La2CoTi3O10 [I-4m2]
functional: r2SCAN+U
electron mass (in the ab plane): 0.46 m_e

Rb2LiGeBr5 [Cmc21]
functional: r2SCAN+rVV10
electron mass (along a): 0.28 m_e
electron mass (along c): 1.9 m_e

SrBi2Se4 [R-3m]
functional: r2SCAN+rVV10
electron mass (in the ab plane): 0.17 m_e
electron mass (along c): 1.2 m_e

GdCmV2O8 [I-4m2]
functional: DFT (r2SCAN)
electron mass (in the ab plane): 1.4 m_e
electron mass (along c): 1.1 m_e

Li2Ba6Pb3(P4O13)2(P2O7)2 [P-1]
functional: DFT (r2SCAN)
electron mass (at 14° from [110]): 1.1 m_e
electron mass (at 17° from [1−10]): 1.4 m_e
electron mass (normal to the ab plane): 26 m_e

Cs2LiCr(CN)6 [P21/c]
functional: DFT (r2SCAN)
electron mass (along b): 3.0 m_e
electron mass (along a): 3.6 m_e

Rb2Li14Pb3O14 [Immm]
functional: DFT (r2SCAN)
electron mass (along a): 0.45 m_e
electron mass (along b): 0.70 m_e
electron mass (along c): 0.74 m_e

CuAl5Te8 [C2]
functional: r2SCAN+rVV10
electron mass (at 6° from the normal to the ab plane): 0.26 m_e
electron mass (across that direction): 0.31 m_e

FrAgF6 [R-3m]
functional: DFT (r2SCAN)
electron mass (in the ab plane): 2.7 m_e
electron mass (along c): 10 m_e

Ba2AmZrO6 [P4/mmm]
functional: DFT (r2SCAN)
electron mass (in the ab plane): 1.4 m_e

Na2PH [Cmcm]
functional: DFT (r2SCAN)
electron mass (along a): 0.27 m_e
electron mass (along c): 0.28 m_e
electron mass (along b): 0.59 m_e

RbLi6OsO6 [R-3m]
functional: DFT (r2SCAN)
electron mass (in the ab plane): 48 m_e
electron mass (along c): 41 m_e

ReTeSCl4 [I-4]
functional: r2SCAN+rVV10
electron mass (in the ab plane): 15 m_e
electron mass (along c): 12 m_e

Na2Rh2GeS6 [C2/m]
functional: DFT (r2SCAN)
electron mass (along b): 0.69 m_e
electron mass (at 14° from [10−1]): 0.83 m_e
electron mass (at 7° from [101]): 2.3 m_e

Mn2VO6 [P42/mnm]
functional: r2SCAN+U
electron mass (in the ab plane): 0.96 m_e
electron mass (along c): 2.2 m_e

MnCrF5 [C2/c]
functional: r2SCAN+U
electron mass (along c): 0.77 m_e

RbNa2InBr4 [P2/m]
functional: r2SCAN+rVV10
electron mass (at 17° from the normal to the ab plane): 0.51 m_e
electron mass (along b): 0.72 m_e
electron mass (at 17° from a): 1.5 m_e

LiInSnSe4 [I-4]
functional: r2SCAN+rVV10
electron mass (in the ab plane): 0.24 m_e
electron mass (along c): 0.34 m_e

Cs2SrU2O7 [I4/mmm]
functional: r2SCAN+U
electron mass (in the ab plane): 3.2 m_e

RbSr(BH4)3 [Pna21]
functional: DFT (r2SCAN)
electron mass (along c): 0.67 m_e
electron mass (along b): 1.1 m_e
electron mass (along a): 1.2 m_e

Cs2U(BO3)2 [R-3m]
functional: r2SCAN+U
electron mass (in the ab plane): 2.1 m_e
electron mass (along c): 5.6 m_e

C10H24CoN2O16S2 [P-1]
functional: r2SCAN+U+rVV10
electron mass (at 17° from a): 4.0 m_e
electron mass (at 18° from the normal to the ab plane): 5.3 m_e
electron mass (at 16° from the normal to the ac plane): 11 m_e

Rb2PdI2Cl2 [Pmm2]
functional: r2SCAN+rVV10
electron mass (along b): 0.50 m_e
electron mass (along c): 0.65 m_e
electron mass (along a): 6.1 m_e

PdAlCrO6 [P42nm]
functional: DFT (r2SCAN)
electron mass (in the ab plane): 0.54 m_e
electron mass (along c): 14 m_e